{"compound": "HoRu2Ge2", "space_group": "I4/mmm, #139", "method": "r2SCAN", "magnitude of the Ge quadrupole coupling constant [MHz]": 31.0, "highest pure quadrupole resonance frequency of germanium [MHz]": 5.17}